Computed values

Formula	Space group	Theory	Intraband plasma frequency [eV]	RMS Fermi velocity [×10⁵ m/s]	Figure of merit ρ0λ [×10⁻¹⁶ Ω m²]	Lowest Drude plasma frequency [eV]	ωp,max [eV]	ρλ along the most favorable axis [×10⁻¹⁶ Ω m²]
rhombohedral Ac₂IrTe	#166	r2SCAN+rVV10	3.75	5.66	20.3	3.69	3.87	17.7